* MgP2 in P4_32_12, at T = 300 K: r2SCAN meta-GGA cubic forces at classical thermal displacements percent of harmonic 19, four phonon percent of heat carrying phonons scattering 7, tunnelling percent of conductivity 2